Computed values

cadmium dichloride in P-3m1, No. 164 by HSE06+D3 → magnetic moment per formula unit 0.00 μB
BiGaSe₂ in R-3m, No. 166 by r2SCAN+D4 → magnetic moment per formula unit 0.00 μB
titanium monoaluminide in Pmma, No. 51 by DFT (r2SCAN) → total magnetic moment 0.00 μB per formula unit
Hf₄SnB₄S in P-6m2, No. 187 by DFT (r2SCAN) → M_tot 0.00 μB per formula unit
RhSiTe in P-3m1, No. 164 by r2SCAN+D4 → total magnetic moment 0.00 μB per formula unit
LaScTi₂O₆ in R3, No. 146 by DFT-LDA (remark: another spin order may be lower) → net magnetic moment 2.04 μB per formula unit
MgCo₂B₂ in I4/mmm, No. 139 by DFT (r2SCAN) → total magnetic moment per formula unit 0.00 μB
bismuth monoselenide in R-3m, No. 166 by r2SCAN+D4 → magnetic moment per formula unit 0.00 μB